First-principles data

PET-OMat-S (machine-learned potential) run on ZrCoAs (P4/nmm) finished: energy of formation = -0.3 eV per atom
r²SCAN run on Cr3Rb2Te6 (C2/m) finished: volume = 33 Å³ per atom
r²SCAN run on Cu2YNdO4 (P-3m1) finished: electrons per atom (filled shells, Nd 5d) = 1.3, band centre from the valence band top (filled shells, Nd 5d) = -3.55 eV, electrons per atom (filled shells, Y 4d) = 1.2, band centre from the valence band top (filled shells, Y 4d) = -3.54 eV, electrons per atom (filled shells, Cu 3d) = 9.6, band centre from the valence band top (filled shells, Cu 3d) = -0.97 eV
r²SCAN+U run on Cr2MnBaO8 (P-3m1) finished: mean spins with what they induce (Mn) = 5 μB
r²SCAN with HSE06 band edges run on AlIn3N4 (Cm), Mg-for-In substitution (Mg_In), 2a site at x = 0, y = 0, z = 0, in equilibrium with the competing phases the host would decompose into (remark: further charges may be stable) finished: formation energy with Fermi level at valence band top (charge 0) = 1.65 eV, formation energy with Fermi level at valence band top (charge -1) = 1.81 eV
r²SCAN run on Ga3Ti4Zr2C3 (C2/c) finished: plasma frequency = 3.13 eV, rms Fermi velocity = 3.74 ×10⁵ m/s, resistivity times mean free path = 19.5 ×10⁻¹⁶ Ω m², lowest plasma frequency = 1.46 eV, highest plasma frequency = 3.71 eV, resistivity times mean free path along best axis = 14.2 ×10⁻¹⁶ Ω m²
r²SCAN run on NdAuGe (P63mc) finished: interband ε2 (0.5 eV) = 7.7, interband ε2 (0.75 eV) = 7.5, interband ε2 (1 eV) = 10, interband ε2 (1.25 eV) = 51, interband ε2 (1.5 eV) = 38, interband ε2 (2 eV) = 21
r²SCAN+rVV10 with HSE06 band edges run on K2GeAs2 (Ibam), Sb-for-Ge substitution (Sb_Ge) finished: emission width at 300 K (electron capture at charge +1) = 0.30 eV
r²SCAN+rVV10 run on C12H9MnO3S (P21/m) finished: field gradient Vzz (Mn) = 8.22 ×10²¹ V/m², field gradient's asymmetry (Mn) = 0.68, quadrupole coupling size (Mn) = 65.6 MHz, highest NQR line (Mn) = 18.3 MHz, field gradient Vzz (S) = 14.8 ×10²¹ V/m², field gradient's asymmetry (S) = 0.10
r²SCAN run on GaRuO4 (Cmmm) finished: volume = 10 Å³ per atom
r²SCAN+rVV10 run on ZnC (P63/mmc) finished: resistivity times mean free path along worst axis = 387 ×10⁻¹⁶ Ω m²
r²SCAN run on SnHf3O8 (P2) finished: band edge's slope at 300 K (conduction edge at a fixed lattice) = -0.19 meV/K, band edge's zero point shift (conduction edge at a fixed lattice) = -215 meV, band edge's shift at 300 K (conduction edge at a fixed lattice) = -241 meV
r²SCAN run on Fe3AgN (Pm-3m) finished: interband ε2 (0.5 eV) = 39, interband ε2 (0.75 eV) = 38, interband ε2 (1 eV) = 23, interband ε2 (1.25 eV) = 18, interband ε2 (1.5 eV) = 20, interband ε2 (2 eV) = 19
r²SCAN+rVV10 run on HfBr2Cl6 (C2/c) finished: energy of formation = -1.2 eV per atom
r²SCAN run on orthorhombic PdSi finished: thermal expansion at 300 K (a) = 14.0 ppm/K, thermal expansion at 300 K (b) = -4.6 ppm/K, thermal expansion at 300 K (c) = 21.0 ppm/K [experimental value: linear thermal expansion coefficient = 16 10⁻⁶/K]
r²SCAN+rVV10 run on P-3m1 Mg3Nb6O11(01-12) on I-42m Cu2HgSiTe4(001) finished: work of separation = 1.20 J/m², shortest distance across = 1.98 Å, interface dipole = -0.91 eV